{"compound": "CaNa3Rb3Br8", "space_group": "R-3m", "method": "r2SCAN+rVV10", "hull distance [meV/atom]": 35, "cohesive energy (E_coh) [eV per atom]": 3.29, "crystal density [g/cm³]": 3.29}
{"compound": "Na3Tl4AgCl8", "space_group": "R-3m", "method": "r2SCAN+rVV10", "hull distance [meV/atom]": 38, "cohesive energy (E_coh) [eV per atom]": 3.12, "crystal density [g/cm³]": 5.08, "formation energy with SOC [eV per atom]": -1.417}
{"compound": "CoCeO3", "space_group": "Cmcm", "method": "r2SCAN+U", "hull distance [meV/atom]": 145, "crystal density [g/cm³]": 7.06}
{"compound": "NaCa6TiSi4O16(O2)", "space_group": "P-1", "method": "DFT-r2SCAN", "hull distance [meV/atom]": 42, "cohesive energy (E_coh) [eV per atom]": 5.99, "crystal density [g/cm³]": 2.99}